{"formula": "WAl5", "sg": "#182", "case": "Si_{W}, 1/8 substitution", "xc": "rev-vdW-DF2", "density of states within about 0.4 eV of the Fermi energy [states/eV per atom]": 0.302}
{"formula": "Y5Ge3C", "sg": "#193", "xc": "GGA-PBEsol", "density of states within about 0.4 eV of the Fermi energy [states/eV per atom]": 0.580}
{"formula": "Pd5Sn7", "sg": "I4mm", "case": "-4.5% uniaxial strain along [100]", "xc": "r²SCAN", "density of states within about 0.4 eV of the Fermi energy [states/eV per atom]": 0.344, "ΔE vs. the undeformed cell [meV/atom]": 13.36, "σ (uniaxial, tension positive) [GPa]": -4.551}
{"formula": "AlB2-type BaGa2", "sg": "#191", "case": "H_{i}×, cell size N_atoms = 24", "xc": "HISS+SOC", "density of states within about 0.4 eV of the Fermi energy [states/eV per atom]": 0.386}
{"formula": "In4NP2Sb", "sg": "P3m1", "case": "P3m1 order with 40% unlike pairs", "xc": "MS-PBEl", "density of states within about 0.4 eV of the Fermi energy [states/eV per atom]": 0.110}
{"formula": "WCr2", "sg": "#69", "xc": "HSE", "density of states within about 0.4 eV of the Fermi energy [states/eV per atom]": 0.437}
{"formula": "La3Y3In2GaGe3", "sg": "#5", "xc": "r2SCAN+SOC", "density of states within about 0.4 eV of the Fermi energy [states/eV per atom]": 0.680, "LaYGaGe–LaYInGe mixing energy (Amm2 endmembers as reference) [meV/atom]": 4.555}
{"formula": "TiMo2Si2C5", "sg": "#160", "case": "Ta_{Ti}, 1/4 substitution", "xc": "vdW-DF-cx", "density of states within about 0.4 eV of the Fermi energy [states/eV per atom]": 0.373}
{"formula": "MgWPt2", "sg": "P4/mmm", "xc": "r²SCAN", "density of states within about 0.4 eV of the Fermi energy [states/eV per atom]": 0.470}
{"formula": "Y3IrO7", "sg": "#63", "xc": "r²SCAN", "density of states within about 0.4 eV of the Fermi energy [states/eV per atom]": 0.228, "spin polarisation in the vicinity of the Fermi level [%]": -82.02, "max. atomic spin moment m_s [μ_B]": 0.997}
{"formula": "YPt6Ga", "sg": "#123", "case": "V_{Pt}× (next to 8 Pt and 4 Y), cell size N_atoms = 32", "xc": "HISS", "density of states within about 0.4 eV of the Fermi energy [states/eV per atom]": 0.466}
{"formula": "Ir2PdIn3", "sg": "#123", "xc": "GGA-PBEsol", "density of states within about 0.4 eV of the Fermi energy [states/eV per atom]": 0.288, "highest Γ-point phonon frequency of the simulation cell [cm^-1]": 194.3}